Computed values

YZnF5 (space group C2/c, No. 15), temperature: 300 K by r²SCAN → lattice thermal conductivity 2.8 W/m·K, isotopically pure lattice thermal conductivity 2.8 W/m·K, lattice thermal conductivity at a grain size of 100 nm 2.5 W/m·K, lattice contribution to the thermal diffusivity 1.1 mm²/s, constant-volume volumetric heat capacity ρc_v 2.48 MJ/(m³ K), heat-capacity-weighted anharmonic phonon linewidth as a percentage of frequency 6.6
potassium dithiomolybdate (K2MoO2S2) (space group C2/c, No. 15), n-type carriers by r2SCAN+SOC → Seebeck coefficient S at T = 600 K and doping concentration 1e+18 cm⁻³ -686 uV/K, Seebeck coefficient S at T = 600 K and doping concentration 1e+19 cm⁻³ -487 uV/K, Seebeck coefficient S at T = 600 K and doping concentration 1e+20 cm⁻³ -289 uV/K, Seebeck coefficient S at T = 600 K and doping concentration 1e+21 cm⁻³ -95 uV/K
Te4Bi3AsSe2 (space group Cm, No. 8) by vdW-DF-cx → ΔH_f -0.25 eV per atom
Cd5OSe4 (space group I-4m2) by r²SCAN → lowest zone-center optical phonon frequency (negative if imaginary) 30.53 1/cm, κ_l,avg (300 K) 2.909 W/m·K, lattice thermal conductivity perpendicular to the c axis at 300 K 3.331 W/m·K, lattice thermal conductivity (κ_xx + κ_yy + κ_zz)/3 at 300 K with one isotope per element 2.943 W/m·K
Ti2RhGa (space group F-43m, No. 216) by r²SCAN → imaginary part of the interband dielectric function at 0.5 eV 35, imaginary part of the interband dielectric function at 0.75 eV 6.8, imaginary part of the interband dielectric function at 1 eV 1.9, imaginary part of the interband dielectric function at 1.25 eV 8.2, imaginary part of the interband dielectric function at 1.5 eV 30, imaginary part of the interband dielectric function at 2 eV 30
film of cubic SrZrO3(100) on cubic TiNiSn(100), fit 2 by r2SCAN+rVV10 with HSE06 band edges → valence band offset E_v(SrZrO3) − E_v(TiNiSn) -2.71 eV, conduction band offset E_c(SrZrO3) − E_c(TiNiSn) 1.54 eV
K5Na(S2O6)2Cl2 (space group P4/mnc, No. 128) by r²SCAN → average Bader volume of K 20.7 Å^3, average Bader volume of Na 8.1 Å^3, average Bader volume of S 5.4 Å^3, average Bader volume of Cl 33.4 Å^3, average Bader volume of O 18.2 Å^3
potassium tetrahydridozincate (K2ZnH4) (space group Pnma, No. 62) by r²SCAN → static ε_r 7.4
P2SeO7 (space group Pa-3) by r²SCAN → average Bader volume of P 2.9 Å^3, average Bader volume of Se 10.1 Å^3, average Bader volume of O 16.9 Å^3
RbCdGeAs2 (space group P-1) by r2SCAN+rVV10 → mean net atomic charge of Rb from Bader analysis 0.78 e, mean net atomic charge of Cd from Bader analysis 0.44 e, mean net atomic charge of Ge from Bader analysis 0.34 e, mean net atomic charge of As from Bader analysis -0.78 e
europium thioaluminate (EuAl2S4) (space group Cccm, No. 66) by r2SCAN shifted to the HSE06 gap → n_a(589 nm) 2.12, real part of the refractive index for E ∥ b at 589 nm 2.09, index of refraction for c-polarized light (589 nm) 2.09
HgIn4P4Se (space group R3m, No. 160), in the unit cell of HgIn4P4S by HSE06 → calculated smallest direct gap 1.168 eV
Cs2SeI6 (space group Fm-3m, No. 225) by r2SCAN+rVV10 shifted to the HSE06 gap → absorption coefficient at 589 nm from direct transitions 13 per μm, η_max of an ideal 0.5 μm thick solar cell (direct transitions only) 23.0 %
Cs3U2Ge2O11 (space group P21/c, No. 14) by HSE06 → calculated minimum vertical gap between the valence and conduction bands 3.10 eV
Sc2InAlC (space group P4/mmm, No. 123) by GGA-PBEsol → DOS within ~0.4 eV of E_F 0.280 states/eV per atom
trigonal tellurium by r²SCAN → lowest zone-center optical phonon frequency (negative if imaginary) 82.21 1/cm
Sr3In5 (space group Cmcm, No. 63), n-type carriers by HSE06+SOC → Seebeck coefficient S at T = 900 K and doping concentration 1e+18 cm⁻³ 19 uV/K, Seebeck coefficient S at T = 900 K and doping concentration 1e+19 cm⁻³ 19 uV/K, Seebeck coefficient S at T = 900 K and doping concentration 1e+20 cm⁻³ 20 uV/K, Seebeck coefficient S at T = 900 K and doping concentration 1e+21 cm⁻³ 28 uV/K
K5V3Cl12 (space group P-62m) by r2SCAN+U+rVV10 → volume 25.4 Å^3/atom
Ni3AuAl2 (space group P4/mmm, No. 123) by r²SCAN → Ni–Al nearest-neighbor distance 2.42 Å, Ni–Au nearest-neighbor distance 2.68 Å
Zr18.1Si11.8Ta3O67.2 glass by r2SCAN+rVV10 (remark: a learned potential made the glass; this method failed its lab check; its conductivities tend to be low) → vibrational thermal conductivity at 600 K in the Allen–Feldman model 0.936 W/m·K
Hf2PtS6 (space group P-3m1, No. 164), I on the S site (site 3 of 3), sublattice concentration 1/24 by DD-r2SCANH → calculated maximum gap around the Fermi energy 1.138 eV, calculated highest occupied to lowest unoccupied eigenvalue gap 0.000 eV
Ni4Nb2O9 (space group Pbcn), Nb 3d5/2 core level by r2SCAN+U → E_B measured from E_VBM 205.25 eV
Sr2Pt3ZnAs4 (space group P-4m2, No. 115) by r²SCAN → imaginary part of the interband dielectric function at 3 eV 9.3, imaginary part of the interband dielectric function at 5 eV 8.4
Pb3Zn2S2Te3 (space group Imm2, No. 44) by HISS → calculated smallest direct gap 1.137 eV
Au2CdSiSeTe3 (space group Cm, No. 8) by BEEF-vdW → lowest zone-center optical phonon frequency (negative if imaginary) -28.76 1/cm
LiTaRuSi (space group F-43m, No. 216) by GGA-PBEsol → lowest zone-center optical phonon frequency (negative if imaginary) 212.9 1/cm, average high-frequency dielectric constant 21.14, directionally averaged long-wavelength refractive index 4.597, birefringence n_∥ − n_⊥ relative to the optic axis 0.000
Zr2TiVN4 (space group R3m) by PET-OMAD-S (machine-learned potential) → lowest zone-center optical phonon frequency (negative if imaginary) 134.6 1/cm
RhIn3 (space group P42/mnm, No. 136) by r2SCAN+SOC (remark: The undoped crystal's own electrons and holes change the coefficient by 10 μV/K or more up to 10²¹ per cm³ at 300 K, up to 10²¹ at 600 K and up to 10²¹ at 900 K, and the second set's often at heavier doping and lower temperature too. Those values, of which some even have their sign reversed, hang on the overlap, and on giving electrons and holes the same relaxation time. HSE06 gives these bands no gap) → n_i at 300 K 7.6e+20 per cm³, n_i at 600 K 8.1e+20 per cm³, n_i at 900 K 9.2e+20 per cm³
C8H5NiS3Se2 (space group P21, No. 4) by r2SCAN+rVV10 → net spin moment 0.00 μB per atom
Tb2GeBr2 (space group P-3m1) by r2SCAN+rVV10 (remark: 4f levels left out) → formation energy relative to the convex hull 0.0 meV per atom, density 6.33 g/cm3
LaIrIn (space group Pnma, No. 62) by r²SCAN (remark: metallic, and in good metals electrons carry most of the heat) → Pugh's ratio B/G 4.06, P-wave velocity V_P 3.58 km s⁻¹, transverse sound velocity 1.54 km s⁻¹, v_m 1.74 km s⁻¹, characteristic Debye temperature Θ 182 K, lower limit of lattice thermal conductivity 0.46 W/m·K
ordered Ga0.875Al0.125As (space group F-43m, No. 216), Ga-site vacancy, at (0, 0, 0) on Wyckoff site 4a, growth optimized to form this defect by r2SCAN with HSE06 band edges → formation energy with the Fermi level at midgap 2.48 eV